Computed values

| formula | symmetry | case | theory | remark | result |
|---|---|---|---|---|---|
| Sr₃BN₃ | P4/mmm | gap: HSE06, wavelength: 589, thickness: 500 | an independent-particle absorption spectrum (r²SCAN, shifted to HSE06's gap) | - | calculated blueshift of the optical absorption onset from the electronic band gap 0.55 eV; 589 nm refractive index 2.51; birefringence value (Δn) at λ = 589 nm 0.817 |
| TiSi₃C₄ | P-4m2 | (001)-plane biaxial strain: +1% | DFT (PBEsol) | - | polycrystalline longitudinal sound velocity 9.859 km/s; polycrystalline transverse sound velocity 5.409 km/s; elastic-constant Debye temperature T_D 805.0 K |
| ZrGaAl₂ | I4/mmm | - | DFT (PBEsol) | - | phonon-limited electrical resistivity at room temperature in the lowest-resistivity direction 8.55 uOhm cm; ratio of the resistivity along the least conductive direction to that along the most conductive 2.58; Ziman resistivity ρ_e-ph at T = 77 K 1.21 uOhm cm; temperature coefficient of the phonon-limited resistivity at room temperature 0.387 % per K; Drude relaxation time at room temperature 23.3 fs; unscreened plasma energy ħω_p calculated with the PBEsol functional 4.42 eV |
| Si₆ON₇ | P1 | pair in the far arrangement | PBE+D3 | doubtful: it includes the strain energy of another functional's geometry | defect–defect interaction energy (negative if attractive) -2.064 eV |
| L10 TiRh | - | - | r2SCAN meta-GGA | the magnetic order is undecided | maximum on-site magnetic moment 0.28 μB; net magnetization 0.00 T; magnitude of the spin polarisation P at the Fermi energy 0.0 %; energetic preference for ferromagnetism over the lowest-lying alternative ordering -2 meV per magnetic atom |
| LuZrSb | I4/mmm | - | r2SCAN meta-GGA | the magnetic order is undecided | total magnetic moment per atom 0.04 μ_B/atom |
| MnV3O4 | I4/mmm | - | r²SCAN+U | - | volume per atom 10.2 A^3/atom |
| germanium selenide | - | two-dimensional structure, strained -1.5% along both in-plane axes | PET-OMat-S (machine-learned potential) | doubtful: it relaxed to a cell whose proportions differ from the given one's by over 8% | strain energy E_s 3.135 meV atom⁻¹; mean in-plane 2D stress (positive = tensile) -0.825 N/m |
| MnB₂O₄ | I-4 | double counting: following, kelvin: 600 | PBEsol+DMFT at 600 K | - | relative DMFT spectral weight of the magnetic ions at the poorer gap edge (taken as 0 for no gap or a gap set by a wide band) 59 %; mean long-time local moment on manganese in dynamical mean-field theory 4.9 μB |
| GaAlN2 | R-3m | +1.6% uniaxial strain along [0001], other dimensions held | r2SCAN meta-GGA | - | calculated energy gap 2.76 eV |
| ZnP4 | P41212 | - | HSE06 hybrid DFT | - | calculated energy gap 1.55 eV |
| Cs₂CuAuS₂ | C2/m | - | HSE06 hybrid DFT | - | bandgap calculated with the HSE06 hybrid functional 2.61 eV |